Computed values

trigonal Ni3AgCu2 (P3m1) by mBEEF => magnetic moment per atom 0.34 μB/atom